Ta4Nb3W [Pmna] / DFT-r2SCAN / interband imaginary permittivity ε″ at 0.5 eV: 42 / interband imaginary permittivity ε″ at 0.75 eV: 13 / interband imaginary permittivity ε″ at 1 eV: 8.1 / interband imaginary permittivity ε″ at 1.25 eV: 8.0 / interband imaginary permittivity ε″ at 1.5 eV: 9.8 / interband imaginary permittivity ε″ at 2 eV: 13
BaMgZnAl2 [Imm2] / DFT-r2SCAN / interband imaginary permittivity ε″ at 0.5 eV: 32 / interband imaginary permittivity ε″ at 0.75 eV: 22 / interband imaginary permittivity ε″ at 1 eV: 18 / interband imaginary permittivity ε″ at 1.25 eV: 23 / interband imaginary permittivity ε″ at 1.5 eV: 20 / interband imaginary permittivity ε″ at 2 eV: 23
Ni4PtZn5 [P4/mmm] / DFT-r2SCAN / interband imaginary permittivity ε″ at 0.5 eV: 38 / interband imaginary permittivity ε″ at 0.75 eV: 23 / interband imaginary permittivity ε″ at 1 eV: 22 / interband imaginary permittivity ε″ at 1.25 eV: 22 / interband imaginary permittivity ε″ at 1.5 eV: 20 / interband imaginary permittivity ε″ at 2 eV: 13
YRhAl [Pnma] / DFT-r2SCAN / interband imaginary permittivity ε″ at 3 eV: 14 / interband imaginary permittivity ε″ at 5 eV: 7.1
Sr2Cu4GeAs3 [P-4m2] / DFT-r2SCAN / interband imaginary permittivity ε″ at 3 eV: 11 / interband imaginary permittivity ε″ at 5 eV: 8.1
ordered BaIn0.5Ga3.5 [P-4m2] / DFT-r2SCAN / interband imaginary permittivity ε″ at 3 eV: 18 / interband imaginary permittivity ε″ at 5 eV: 5.0
Zr2Bi [I4/mmm] / DFT-r2SCAN / interband imaginary permittivity ε″ at 3 eV: 12 / interband imaginary permittivity ε″ at 5 eV: 14
ordered NbGa1.5Al1.5 [P-4m2] / DFT-r2SCAN / interband imaginary permittivity ε″ at 3 eV: 26 / interband imaginary permittivity ε″ at 5 eV: 21
RuAgZn [P4/nmm] / DFT-r2SCAN / interband imaginary permittivity ε″ at 0.5 eV: 18 / interband imaginary permittivity ε″ at 0.75 eV: 29 / interband imaginary permittivity ε″ at 1 eV: 44 / interband imaginary permittivity ε″ at 1.25 eV: 52 / interband imaginary permittivity ε″ at 1.5 eV: 47 / interband imaginary permittivity ε″ at 2 eV: 28
LaPtAg [Cmcm] / DFT-r2SCAN / interband imaginary permittivity ε″ at 3 eV: 13 / interband imaginary permittivity ε″ at 5 eV: 7.3
Y2Zn3Sn [Pmm2] / DFT-r2SCAN / interband imaginary permittivity ε″ at 3 eV: 12 / interband imaginary permittivity ε″ at 5 eV: 8.2
Ca2NiIr3Ga4 [P-4m2] / DFT-r2SCAN / interband imaginary permittivity ε″ at 3 eV: 11 / interband imaginary permittivity ε″ at 5 eV: 4.7
NdRuGe [P4/nmm] / DFT-r2SCAN / interband imaginary permittivity ε″ at 3 eV: 10 / interband imaginary permittivity ε″ at 5 eV: 9.4
Co2Sc3B2N3 [I4/mmm] / DFT-r2SCAN / interband imaginary permittivity ε″ at 3 eV: 10 / interband imaginary permittivity ε″ at 5 eV: 8.0
Rh5In4Sn [P4/mmm] / DFT-r2SCAN / interband imaginary permittivity ε″ at 3 eV: 10 / interband imaginary permittivity ε″ at 5 eV: 8.1
Ca4Cu3Sb8 [P-4m2] / r2SCAN+rVV10 / interband imaginary permittivity ε″ at 3 eV: 5.6 / interband imaginary permittivity ε″ at 5 eV: 7.2
SrTiRhP2 [I-4m2] / DFT-r2SCAN / interband imaginary permittivity ε″ at 0.5 eV: 16 / interband imaginary permittivity ε″ at 0.75 eV: 21 / interband imaginary permittivity ε″ at 1 eV: 18 / interband imaginary permittivity ε″ at 1.25 eV: 14 / interband imaginary permittivity ε″ at 1.5 eV: 13 / interband imaginary permittivity ε″ at 2 eV: 9.6
Ti6NiS2 [P-62m] / DFT-r2SCAN / interband imaginary permittivity ε″ at 0.5 eV: 75 / interband imaginary permittivity ε″ at 0.75 eV: 52 / interband imaginary permittivity ε″ at 1 eV: 40 / interband imaginary permittivity ε″ at 1.25 eV: 43 / interband imaginary permittivity ε″ at 1.5 eV: 34 / interband imaginary permittivity ε″ at 2 eV: 25
Sc6ZnP2 [P-62m] / DFT-r2SCAN / interband imaginary permittivity ε″ at 3 eV: 8.9 / interband imaginary permittivity ε″ at 5 eV: 8.4
LaMg2Cu [Cmcm] / DFT-r2SCAN / interband imaginary permittivity ε″ at 3 eV: 5.8 / interband imaginary permittivity ε″ at 5 eV: 5.5
CoNiRh2 [P4/mmm] / DFT-r2SCAN / interband imaginary permittivity ε″ at 3 eV: 15 / interband imaginary permittivity ε″ at 5 eV: 5.3
RhIrBi6 [P-1] / r2SCAN+rVV10 / interband imaginary permittivity ε″ at 3 eV: 18 / interband imaginary permittivity ε″ at 5 eV: 6.9
Ca7Ag3N2 [Cmmm] / DFT-r2SCAN / interband imaginary permittivity ε″ at 3 eV: 6.8 / interband imaginary permittivity ε″ at 5 eV: 3.6
Ca3Mg9Pd2 [Immm] / DFT-r2SCAN / interband imaginary permittivity ε″ at 3 eV: 4.1 / interband imaginary permittivity ε″ at 5 eV: 2.7
Sc4Pt5Cu [P4/mmm] / DFT-r2SCAN / interband imaginary permittivity ε″ at 0.5 eV: 33 / interband imaginary permittivity ε″ at 0.75 eV: 30 / interband imaginary permittivity ε″ at 1 eV: 26 / interband imaginary permittivity ε″ at 1.25 eV: 18 / interband imaginary permittivity ε″ at 1.5 eV: 14 / interband imaginary permittivity ε″ at 2 eV: 11
MnP-type PtGe / DFT-r2SCAN / interband imaginary permittivity ε″ at 3 eV: 16 / interband imaginary permittivity ε″ at 5 eV: 11
Mn2RuZnN [P4/mmm] / DFT-r2SCAN / interband imaginary permittivity ε″ at 0.5 eV: 49 / interband imaginary permittivity ε″ at 0.75 eV: 28 / interband imaginary permittivity ε″ at 1 eV: 19 / interband imaginary permittivity ε″ at 1.25 eV: 15 / interband imaginary permittivity ε″ at 1.5 eV: 18 / interband imaginary permittivity ε″ at 2 eV: 27
ScVC2 [P63/mmc] / DFT-r2SCAN / interband imaginary permittivity ε″ at 0.5 eV: 38 / interband imaginary permittivity ε″ at 0.75 eV: 33 / interband imaginary permittivity ε″ at 1 eV: 22 / interband imaginary permittivity ε″ at 1.25 eV: 16 / interband imaginary permittivity ε″ at 1.5 eV: 12 / interband imaginary permittivity ε″ at 2 eV: 9.8
Hf4GaP [P4/mcc] / DFT-r2SCAN / interband imaginary permittivity ε″ at 0.5 eV: 57 / interband imaginary permittivity ε″ at 0.75 eV: 36 / interband imaginary permittivity ε″ at 1 eV: 27 / interband imaginary permittivity ε″ at 1.25 eV: 24 / interband imaginary permittivity ε″ at 1.5 eV: 22 / interband imaginary permittivity ε″ at 2 eV: 18
La2Ag3AuZn4 [P-4m2] / DFT-r2SCAN / interband imaginary permittivity ε″ at 0.5 eV: 109 / interband imaginary permittivity ε″ at 0.75 eV: 64 / interband imaginary permittivity ε″ at 1 eV: 42 / interband imaginary permittivity ε″ at 1.25 eV: 25 / interband imaginary permittivity ε″ at 1.5 eV: 19 / interband imaginary permittivity ε″ at 2 eV: 15
Mg4Pd5Pt4 [I4/m] / DFT-r2SCAN / interband imaginary permittivity ε″ at 3 eV: 11 / interband imaginary permittivity ε″ at 5 eV: 5.5
Zr2TiV [Fm-3m] / DFT-r2SCAN / interband imaginary permittivity ε″ at 0.5 eV: 30 / interband imaginary permittivity ε″ at 0.75 eV: 24 / interband imaginary permittivity ε″ at 1 eV: 21 / interband imaginary permittivity ε″ at 1.25 eV: 25 / interband imaginary permittivity ε″ at 1.5 eV: 25 / interband imaginary permittivity ε″ at 2 eV: 15